{"formula": "NaCuH3", "sg": "No. 2", "xc": "r2SCAN", "E_hull [meV atom⁻¹]": 49, "energy of cohesion [eV/atom]": 2.48, "calculated density [g/cm^3]": 2.24}
{"formula": "C26H28Cl2CuN4O8", "sg": "P-1", "xc": "r2SCAN+rVV10", "E_hull [meV atom⁻¹]": 183, "energy of cohesion [eV/atom]": 4.90, "calculated density [g/cm^3]": 1.73}
{"formula": "MgMn2(PO4)2F2", "sg": "No. 1", "xc": "r2SCAN+U", "E_hull [meV atom⁻¹]": 67, "calculated density [g/cm^3]": 3.48}
{"formula": "C20H18O2", "sg": "No. 2", "xc": "r2SCAN+rVV10", "E_hull [meV atom⁻¹]": 181, "energy of cohesion [eV/atom]": 5.14, "calculated density [g/cm^3]": 1.39}
{"formula": "TiPN3", "sg": "No. 15", "xc": "r2SCAN", "E_hull [meV atom⁻¹]": 76, "energy of cohesion [eV/atom]": 5.51, "calculated density [g/cm^3]": 4.08}
{"formula": "RbBi3O4Br2", "sg": "No. 38", "xc": "r2SCAN", "E_hull [meV atom⁻¹]": 19, "energy of cohesion [eV/atom]": 3.58, "calculated density [g/cm^3]": 7.11, "formation energy with SOC [eV/atom]": -1.288}
{"formula": "Rb2AlPu3O12", "sg": "No. 166", "xc": "r2SCAN", "E_hull [meV atom⁻¹]": 89, "energy of cohesion [eV/atom]": 5.29, "calculated density [g/cm^3]": 6.30, "formation energy with SOC [eV/atom]": -2.665}
{"formula": "BaAl4Se7", "sg": "Pmn21", "xc": "r2SCAN+rVV10", "E_hull [meV atom⁻¹]": 12, "energy of cohesion [eV/atom]": 4.30, "calculated density [g/cm^3]": 4.25}
{"formula": "LiRhGeO4", "sg": "Imma", "xc": "r2SCAN", "E_hull [meV atom⁻¹]": 0.0, "energy of cohesion [eV/atom]": 4.86, "calculated density [g/cm^3]": 5.63, "experimental value": "LiRhGeO4 (spinel): density = 5.55 g/cm³ (X-ray density)"}
{"formula": "Cs2HgNbBr6", "sg": "No. 166", "xc": "r2SCAN+rVV10", "E_hull [meV atom⁻¹]": 115, "energy of cohesion [eV/atom]": 3.11, "calculated density [g/cm^3]": 4.07, "formation energy with SOC [eV/atom]": -1.307}
{"formula": "Y2PdO4", "sg": "No. 61", "xc": "r2SCAN", "E_hull [meV atom⁻¹]": 16, "energy of cohesion [eV/atom]": 6.31, "calculated density [g/cm^3]": 6.30}
{"formula": "YIn2GaS6", "sg": "No. 15", "xc": "r2SCAN+rVV10", "E_hull [meV atom⁻¹]": 91, "energy of cohesion [eV/atom]": 4.23, "calculated density [g/cm^3]": 3.96}
{"formula": "AmGe2VO7", "sg": "No. 5", "xc": "r2SCAN+U", "E_hull [meV atom⁻¹]": 34, "calculated density [g/cm^3]": 6.45, "formation energy with SOC [eV/atom]": -2.383}
{"formula": "LuMoO4Cl", "sg": "No. 2", "xc": "r2SCAN", "E_hull [meV atom⁻¹]": 0.0, "energy of cohesion [eV/atom]": 5.93, "calculated density [g/cm^3]": 5.26}
{"formula": "C15H12N4OS", "sg": "No. 2", "xc": "r2SCAN+rVV10", "E_hull [meV atom⁻¹]": 222, "energy of cohesion [eV/atom]": 5.16, "calculated density [g/cm^3]": 1.59}
{"formula": "Ba2Cu(BO3)2", "sg": "No. 12", "xc": "r2SCAN", "E_hull [meV atom⁻¹]": 6, "energy of cohesion [eV/atom]": 5.99, "calculated density [g/cm^3]": 5.04}